{"formula": "Ni4EuSb2", "sg": "I4/mcm, #140", "xc": "r²SCAN", "volume of the conventional unit cell [Å³]": 461.2, "number of atoms in the cell": 28, "volume per atom [Å³]": 16.47}
{"formula": "Sr2V3O18Se5", "sg": "Pnma, #62", "xc": "r2SCAN0", "unit cell volume (112 atoms) [Å³]": 1607}
{"formula": "NbCuO3", "sg": "C2/m, #12", "xc": "r2SCANh", "volume of the unit cell [Å³]": 547.6, "number of atoms in the cell": 40}
{"formula": "GeRhF6", "sg": "R-3, #148", "xc": "r²SCAN", "conventional cell volume (hexagonal axes) [Å³]": 293.5, "number of atoms in the cell": 24}
{"formula": "HfZrO4", "sg": "Pmmn", "xc": "r²SCAN", "unit cell volume (12 atoms) [Å³]": 133.2, "volume per atom [Å³]": 11.10}
{"formula": "AlReGe", "sg": "I4mm, #107", "xc": "r2SCAN+rVV10", "unit-cell volume [Å³]": 84.78, "number of formula units Z": 2, "volume per atom [Å³]": 14.13}
{"formula": "Pb3SnS4", "sg": "Pm-3m, #221", "xc": "MACE-MPA-0 (machine-learned potential)", "cell volume (Z = 1) [Å³]": 213.7}
{"formula": "W10NbTa", "sg": "P-1, #2", "xc": "HISS", "unit cell volume [Å³]": 192.2, "number of formula units Z": 1}
{"formula": "Nb5Cu", "sg": "Cmmm", "xc": "r2SCAN+rVV10", "volume of the unit cell (12 atoms) [Å³]": 202.4}
{"formula": "Hf3Sn2SSe9", "sg": "P3m1", "xc": "vdW-DF2", "cell volume V [Å³]": 428.3, "number of atoms in the cell": 15, "volume per atom [Å³]": 28.55}
{"formula": "Zr2S", "sg": "P6_3/mmc, #194", "xc": "HSEsol", "cell volume [Å³]": 118.2, "number of atoms in the cell": 6}
{"formula": "AlBi2SbTe6", "sg": "Pm, #6", "xc": "rVV10", "volume of the conventional unit cell (Z = 1) [Å³]": 337.0}
{"formula": "Mo2WB2", "sg": "P4/mbm", "xc": "GGA-PBEsol", "volume of the unit cell [Å³]": 112.6, "number of atoms in the cell": 10, "volume per atom [Å³]": 11.26}
{"formula": "WZnO4", "sg": "P2_1/c, #14", "xc": "r²SCAN", "conventional cell volume [Å³]": 133.3, "number of formula units Z": 2}
{"formula": "LuHTeSe", "sg": "Pm, #6", "xc": "LDA", "cell volume (8 atoms) [Å³]": 191.5}
{"formula": "GaHo2Se", "sg": "Cmcm, #63", "xc": "r²SCAN", "volume of the unit cell (Z = 4) [Å³]": 371.0, "volume per atom [Å³]": 23.19}